DFT results

r²SCAN predicts that ordered In0.25Ga0.5Al0.25 in Pmmm has a N(E_F) of 0.38 per eV per atom.

r²SCAN gives Bi2ZnTi8 in C2/m a N(E_F) of 0.52 per eV per atom.

r²SCAN gives ZnAgPdLa in R3m a N(E_F) of 0.53 per eV per atom.

r²SCAN predicts that Au2Tb5Sb in I4/mcm has a N(E_F) of 0.78 per eV per atom.

r²SCAN predicts that Mg5YBa4 in P4/mmm has a N(E_F) of 0.80 per eV per atom.

r²SCAN predicts that In6Pd5 in Immm has a N(E_F) of 0.29 per eV per atom.

r²SCAN predicts that Y2RuRh3Si4 in P-4m2 has a N(E_F) of 0.37 per eV per atom.

r²SCAN predicts that Sc6SiP2S3 in C2/m has a N(E_F) of 0.29 per eV per atom.